Simulation summary

Crystal & Space group & Case & Functional & Remark & Result \\
\hline
spinel ZnGa2O4 & Fd-3m & Ga on Zn's site & DD-RSH-CAM & further charges may be stable & (+/0) charge transition level above the VBM 5.81 eV; (+/0) charge transition level below the CBM 0.03 eV \\
Mn$_2$Si$_2$O$_7$ & Cmcm & - & r2SCAN+U shifted to the HSE06 gap & - & n$_∞$ 1.80; high-frequency relative permittivity 3.26; refractive index at 589 nm 1.85; double refraction at long wavelengths 0.084; 589 nm birefringence 0.108; reciprocal dispersive power 22 \\
ordered Mg$_{0.8}$Zn$_{0.2}$Ag & P4/mmm & - & r2SCAN & - & average volume of magnesium atoms by Bader partitioning 6.2 Å³; average volume of silver atoms by Bader partitioning 27.1 Å³; average volume of zinc atoms by Bader partitioning 14.3 Å³ \\
Tl3Np2PuSe6 & C2/m & - & r2SCAN+rVV10 & - & computed lowest direct bandgap 0.58 eV \\
BaNd$_2$CoS$_5$(1 0 2) surface & I4/mcm & terminated by Nd over S & r2SCAN & - & surface energy σ 0.69 J/m^2 \\
Nb$_6$MnAl$_2$ & P$\bar{6}$2m & - & r2SCAN & - & abs. cross section per particle volume (small sphere in water, 400–700 nm) 11 μm²/μm³; abs. cross section per particle volume (small sphere in water, 700–1350 nm) 3.9 μm²/μm³ \\
AuAg(0001) surface & P$\bar{3}$m1 & 9.5 Å thick & HSE06 & - & average DOS within approximately ±0.2 eV of the Fermi level 0.242 states/eV per atom \\
ZrO$_2$ (101) (tetragonal zirconia structure) covered by K (110) & - & - & r2SCAN+rVV10 & this method failed a lab check: a work of adhesion's change between two substrates & ideal work of separation 0.380 J/m^2; work of adhesion (capped at twice the metal surface energy) 0.265 J/m^2; contact angle (CA) 0 ° \\